Calculated properties

PBE gives La2LuScO6 (Cm) a unit cell volume of 316.1 Å³ and a number of formula units Z of 2.
PBE gives rhombohedral AlSc$_{2}$BiO$_{6}$ (#146) a unit cell volume (hexagonal axes) of 366.2 Å³ and a number of formula units Z of 3.
MACE-MPA-0 (machine-learned potential) gives rock-salt lanthanum monoantimonide (#225) a unit cell volume (Z = 4) of 282.8 Å³.
PBEsol predicts that hexagonal RbBrF$_{2}$ (#194) has a unit cell volume (Z = 2) of 215.8 Å³.
r²SCAN+rVV10 gives Pr4Cu2O7 (C2/m) a unit cell volume (Z = 2) of 391.3 Å³.
PBEsol predicts that orthorhombic TiMg (#67) has a unit cell volume (8 atoms) of 152.4 Å³ and a volume per atom of 19.05 Å³.
HSE06 gives BaCa3Pd (I4mm) a unit cell volume of 409.0 Å³ and a number of atoms in the cell of 10.
PBEsol predicts that cubic cesium thallium trichloride (#225) has a unit cell volume (Z = 8) of 1343 Å³.